Simulation summary

Task: estimate the r2SCAN+rVV10 result for the (1-10) surface of C22H18CuN10O14S4 in #2 (O termination above half a plane of O2N2H2, H, C2O and N).
Answer: specific surface energy 0.1 J/m2

Task: estimate the r2SCAN+SOC result for the (010) surface of V3W3Mo2 in Immm (10.9 Å film) (remark: doubtful: it includes the strain energy of another functional's geometry).
Answer: specific surface energy 3.2 J/m2